According to r²SCAN+rVV10, Cu3Ge (No. 221) has a calculated band gap of 0.0 eV.
According to r²SCAN+rVV10 with HSE06 band edges, a Te_{Cd} center in MgCd2Te3 (No. 9) (4a site, fractional coordinates 0.0, 0.42, 0.0, growth limit where the defect forms most readily) has a formation energy with Fermi level in mid gap of 1.76 eV.
According to r²SCAN+rVV10, SrCaZnSbAs (No. 36) has a quadrupole coupling size (Ca) of 0.774 MHz, a highest NQR line (Ca) of 0.155 MHz, a field gradient Vzz (Zn) of -2.20 ×10²¹ V/m², a field gradient's asymmetry (Zn) of 0.60, a quadrupole coupling size (Zn) of 6.49 MHz and a highest NQR line (Zn) of 1.83 MHz.
According to GGA-PBEsol, ordered Ga0.2Al0.8As0.2Sb0.8 (No. 160) has a lowest optical phonon at the zone centre (negative if imaginary) of 36.09 cm⁻¹.
According to r²SCAN+rVV10, amorphous SiAlBOx (Si:Al:B = 81:12:7) (remark: a learned potential made the glass) has a density of 2.195 g/cm³, a Young's modulus of 61.727 GPa, a mean coordination of the cations of 3.932, a mean bond length of 1.617 Å and a formation energy of -2.952 eV/atom.
At the r²SCAN level, Mg2NiAu (P4/mmm) shows a unscreened plasma energy of free electrons of 6.15 eV, a least unscreened plasma energy over polarisations of 5.95 eV, a lowest plasmon of 9.93 eV, a plasmonic quality −ε1/ε2 at 633 nm of 0.67, a sunlight absorbed by an opaque piece of 25 % and a daylight through a 10 nm film of 24 %.
At the r²SCAN+SOC level, Mg3SnS4 (No. 123) shows a volume of 20 Å³/atom.
At the r²SCAN+rVV10 level, CuPdF4 (No. 14) (at 300 kelvin) shows a frequency below which heat is carried in 100 nm grains (50%) of 72 cm-1 and a frequency below which heat is carried in 100 nm grains (90%) of 299 cm-1.